First-principles data

Crystal	Space group	Theory	Remark	Result
HfZr2SSe5	#8	r2SCAN+D3(BJ)	-	cell volume (18 atoms) 450.4 Å³; volume per atom 25.02 Å³
HfNi12In2Ga13	#119	r2SCAN+rVV10	-	cell volume (Z = 2) 771.1 Å³
Ba5Sr2Mg	#26	r2SCAN meta-GGA	-	cell volume 933.3 Å³; number of atoms in the cell 16
SmPd2Al3	#191	HSEsol	-	cell volume 104.6 Å³; number of atoms in the cell 6
wurtzite AlAs	-	vdW-DF3-opt1	-	cell volume 92.08 Å³; number of atoms in the cell 4
K2TaNbO6	Fm-3m	DFT (PBEsol)	-	cell volume 506.7 Å³; number of formula units Z 4
Lu3Ge4	#63	r2SCAN meta-GGA	-	cell volume (28 atoms) 577.9 Å³
Ga2Se3	#12	HSE06 hybrid DFT	-	cell volume 624.8 Å³; number of formula units Z 4
ScAlN2	#164	DFT (PBE)	-	cell volume 120.0 Å³; number of formula units Z 3
Rb2YbMgSb2	P-4m2	r2SCAN+rVV10	-	cell volume 217.7 Å³; number of formula units Z 1
Hf2Ag	#139	DFT (PBEsol)	-	cell volume 119.0 Å³; number of atoms in the cell 6
Sb2Se3	#12	rev-vdW-DF2	-	cell volume 543.4 Å³; number of formula units Z 4; volume per atom 27.17 Å³
Hf3ZrPd4Cu4In4	#215	r2SCAN meta-GGA	-	cell volume 270.2 Å³; number of formula units Z 1; volume per atom 16.89 Å³
Mn2Bi	#129	MS-B86bl	not the ground state; doubtful	cell volume (6 atoms) 117.9 Å³
ordered In0.25Ga0.75S	#156	DFT-LDA	-	cell volume (8 atoms) 172.0 Å³
Mn2TaMoO6	#146	r2SCAN+U	-	cell volume (hexagonal axes, Z = 3) 357.0 Å³; volume per atom 11.90 Å³
1T-TiTe2	-	optB86b-vdW	-	cell volume (3 atoms) 79.44 Å³
W4Mo3	#12	r2SCAN meta-GGA	-	cell volume (14 atoms) 221.1 Å³; volume per atom 15.79 Å³
PbSiCSn	#8	SevenNet-0 (machine-learned potential)	-	cell volume (Z = 6) 561.8 Å³; volume per atom 23.41 Å³
Sn2GeSi	R3m	DFT (PBE)	-	cell volume (hexagonal axes) 351.5 Å³; number of atoms in the cell 12
Sr2LuNbO6	C2/m	r2SCAN meta-GGA	-	cell volume 277.4 Å³; number of atoms in the cell 20; volume per atom 13.87 Å³
PtSiGe	#123	r2SCAN meta-GGA	-	cell volume 204.8 Å³; number of atoms in the cell 12
LiCa2Y3S6	C2/m	HSE06 hybrid DFT	-	cell volume (24 atoms) 511.3 Å³
AlPO4	#2	r2SCAN+U+rVV10	-	cell volume 166.6 Å³; number of formula units Z 2; volume per atom 13.88 Å³
LaNpAu4Ge4	#65	r2SCAN meta-GGA	-	cell volume (20 atoms) 407.1 Å³
AgNi2Co3	#123	r2SCAN meta-GGA	-	cell volume 71.25 Å³; number of formula units Z 1
Li2SiTeS2	Cmc21	HSE06+D3	-	cell volume (Z = 4) 505.7 Å³
CsCl-type MgAg	-	r2SCAN+D4	-	cell volume (Z = 1) 35.66 Å³; volume per atom 17.83 Å³
ZrNbCN	P4/mmm	PET-OMat-S (machine-learned potential)	-	cell volume 47.66 Å³; number of atoms in the cell 4
CrIr5	#65	DFT (PBEsol)	-	cell volume (12 atoms) 163.6 Å³
MgHgZn2S4	#160	HSE06 hybrid DFT	-	cell volume (hexagonal axes) 529.7 Å³; number of formula units Z 3; volume per atom 22.07 Å³
In4Sn	#156	r2SCAN+rVV10	-	cell volume 129.6 Å³; number of atoms in the cell 5